* YZnGe (P6_3/mmc): r2SCAN resistivity times mean free path along worst axis 79.5 ×10⁻¹⁶ Ω m²
* Cu2AuZn2 (P4/mbm): r2SCAN resistivity times mean free path along worst axis 12.5 ×10⁻¹⁶ Ω m²
* HfTiSi2As2 (P4mm): r2SCAN resistivity times mean free path along worst axis 47.9 ×10⁻¹⁶ Ω m²
* Ag6CoF12 (P-1): r2SCAN+U resistivity times mean free path along worst axis 170 ×10⁻¹⁶ Ω m², spin polarisation of current 100 %
* K3Po2S (P-62m): r2SCAN+rVV10 resistivity times mean free path along worst axis 495 ×10⁻¹⁶ Ω m²
* CoNi (P4/nmm): r2SCAN resistivity times mean free path along worst axis 7.34 ×10⁻¹⁶ Ω m², spin polarisation of current 44 %
* La3Rh2Au4 (C2/m): r2SCAN resistivity times mean free path along worst axis 32.0 ×10⁻¹⁶ Ω m²
* Sr3Pd2Sn4 (C2/m): r2SCAN resistivity times mean free path along worst axis 61.0 ×10⁻¹⁶ Ω m²
* LaMg4Zn2 (P4_2/mnm): r2SCAN resistivity times mean free path along worst axis 23.2 ×10⁻¹⁶ Ω m²
* BaZn3F9 (P6/mmm): r2SCAN resistivity times mean free path along worst axis 60.9 ×10⁻¹⁶ Ω m², spin polarisation of current -67 %
* BiSb2Se4 (Cmcm): r2SCAN+rVV10 resistivity times mean free path along worst axis 32.0 ×10⁻¹⁶ Ω m²
* Ba5LaIn6 (Immm): r2SCAN resistivity times mean free path along worst axis 47.8 ×10⁻¹⁶ Ω m²
* CaYRu2Si4 (Pm): r2SCAN resistivity times mean free path along worst axis 56.8 ×10⁻¹⁶ Ω m²
* Ca3CoIn3Sn2 (P-62m): r2SCAN resistivity times mean free path along worst axis 415 ×10⁻¹⁶ Ω m²
* ZrAg2 (P6/mmm): r2SCAN resistivity times mean free path along worst axis 12.1 ×10⁻¹⁶ Ω m²
* NbPd6Ga (P4/mmm): r2SCAN resistivity times mean free path along worst axis 39.9 ×10⁻¹⁶ Ω m²